Calculated properties

compound	space group	system	functional	result
half-Heusler PtSnZr	-	-	r²SCAN+rVV10	net magnetization 0.00 μB per atom
GaPt₂Si	Pmmn, #59	-	DFT (r2SCAN)	absorptive part of the interband relative permittivity at 0.5 eV 38; absorptive part of the interband relative permittivity at 0.75 eV 16; absorptive part of the interband relative permittivity at 1 eV 8.2; absorptive part of the interband relative permittivity at 1.25 eV 8.9; absorptive part of the interband relative permittivity at 1.5 eV 12; absorptive part of the interband relative permittivity at 2 eV 15
AuIRb₂	R3̄m, #166	-	DFT (r2SCAN)	lowest zone-centre optic mode frequency (negative when imaginary) 43.30 cm⁻¹
F₆KMoTl₂	Fm3̄m, #225	-	r²SCAN+U	valence band effective density of states N_v at 300 K 2.9e+21 per cm³; spacing between the uppermost valence band and the next one of like spin 0.00 eV; energy distance to the opposite-spin VBM 2.67 eV
INSr₂	R3̄m, #166	-	r²SCAN+rVV10	average QTAIM charge of Sr 1.42 e; average QTAIM charge of N -2.01 e; average QTAIM charge of I -0.82 e
Ac₂Rb₃Se₆U	C2/m, #12	-	r²SCAN+rVV10	minimum uranium–selenium bond distance d_min 3.00 angstrom; minimum actinium–selenium bond distance d_min 3.12 angstrom; minimum rubidium–selenium bond distance d_min 3.45 angstrom
Cd₂HgS₃	Cmc2₁, #36	-	HSE06 + spin-orbit coupling	undoped a-axis Seebeck coefficient at 900 K -645 μV K⁻¹; undoped b-axis Seebeck coefficient at 900 K -641 μV K⁻¹; intrinsic c-axis thermopower at 900 K -681 μV K⁻¹
AgBaFSe	P4/nmm, #129	+3% axial strain in the [100] direction	DFT (LDA)	volume 20.8 Å³/atom